First-principles data

At the MACE-MPA-0 (machine-learned potential) level, monoclinic WMoHf₂O₁₀ (space group Cm) shows a unit cell volume of 409.5 Å³, a number of formula units Z of 2 and a volume per atom of 14.63 Å³.
According to r²SCAN, MnP-type PtGe (space group Pnma) has a unit cell volume (8 atoms) of 131.4 Å³.
At the HSE level, orthorhombic V₂CSi (space group Pmn2₁) shows a unit cell volume (Z = 2) of 90.09 Å³ and a volume per atom of 11.26 Å³.
At the HISS level, trigonal Co₄ZrHf (space group P-3m1) (remark: doubtful: the cell isn't fully relaxed) shows a unit cell volume of 177.5 Å³, a number of atoms in the cell of 12 and a volume per atom of 14.79 Å³.